Computed values

formula & symmetry & theory & result \\
\hline
ScPd4AlGa2 & P4/mmm & PBEsol+DMFT & linear specific heat coefficient γ 7.464 mJ/(mol K²) \\
rock-salt YAs & - & GGA-PBEsol & average linear thermal expansion coefficient at room temperature 9.814 ppm/K; Gruneisen gamma at room temperature 1.464; constant-pressure heat capacity (Cp) at room temperature 48.04 J/(mol K); entropy at 298.15 K 67.10 J/(mol K) \\
Ca3Cu2O4Cl2 & I4/mmm & r2SCAN meta-GGA & C_v(50 K) 41 J/(mol K); C_v(100 K) 123 J/(mol K); C_v(200 K) 205 J/(mol K); C_v(298 K) 236 J/(mol K); C_v(600 K) 263 J/(mol K); C_v(1000 K) 271 J/(mol K) \\
ZrCuZn & P-62m & r2SCAN meta-GGA & hull distance 4 meV/atom; atomization energy per atom 3.97 eV per atom; density of states at the Fermi energy 0.70 per eV per atom; bare electronic specific heat coefficient γ 4.92 mJ/(mol K²); calculated density 7.59 g cm⁻³ \\